At the r2SCAN level, IrMo4RuTaW (Pmm2, orthorhombic) shows a conventional cell volume of 124.7 Å³ and a number of formula units Z of 1.